At the PBEsol level, NiAs-type PtSb shows a unit cell volume (Z = 2) of 82.44 Å³ and a volume per atom of 20.61 Å³.
At the PBEsol level, Sc4Ni6SnGe3 [Pm] shows a unit cell volume of 209.6 Å³ and a number of formula units Z of 1.